DFT results

hexagonal Li3P in P63/mmc / r²SCAN / calculated energy gap 1.10 eV
rock-salt CaS in Fm-3m, -2% uniaxial strain along [001] / WC / calculated energy gap 2.09 eV; vs expt.: unstrained CaS (NaCl structure, Fm-3m): band gap = 4.43 eV (2 K, indirect, X-Gamma)